When CdGaBrCl4 in C2/m is calculated with r2SCAN + SOC, the valence spin splitting is 0.00 meV, the valence spin splitting coefficient α is 0.00 eV Å, the conduction spin splitting is 0.00 meV and the conduction spin splitting coefficient α is 0.00 eV Å.
When SrAgCuSe2 in C2/m is calculated with r2SCAN + SOC, the valence spin splitting is 0.00 meV, the valence spin splitting coefficient α is 0.00 eV Å, the conduction spin splitting is 0.00 meV and the conduction spin splitting coefficient α is 0.00 eV Å.
We ran r2SCAN + SOC on BaMoON2 in C222_1 and found that its valence spin splitting is 0.00 meV and its conduction spin splitting is 0.00 meV.
When TaC2H6TeCl5 in Cmc21 is calculated with r2SCAN + SOC, the valence spin splitting is 8 meV, the valence spin splitting coefficient α is 0.20 eV Å and the conduction spin splitting is 4 meV.
When Ba3NbAs3O in Pnma is calculated with r2SCAN + SOC, the valence spin splitting is 0.00 meV, the valence spin splitting coefficient α is 0.00 eV Å, the conduction spin splitting is 0.00 meV and the conduction spin splitting coefficient α is 0.00 eV Å.
We ran r2SCAN + SOC on YSeCl in Pmmn and found that its valence spin splitting is 0.00 meV, its valence spin splitting coefficient α is 0.00 eV Å, its conduction spin splitting is 0.00 meV and its conduction spin splitting coefficient α is 0.00 eV Å.
When RuGa3 in P4_2/mnm is calculated with r2SCAN + SOC, the valence spin splitting is 0.00 meV, the valence spin splitting coefficient α is 0.00 eV Å, the conduction spin splitting is 0.00 meV and the conduction spin splitting coefficient α is 0.00 eV Å.
We ran r2SCAN + SOC on BaBiGaO4 in P2_1/m and found that its valence spin splitting is 0.00 meV, its valence spin splitting coefficient α is 0.00 eV Å, its conduction spin splitting is 0.00 meV and its conduction spin splitting coefficient α is 0.00 eV Å.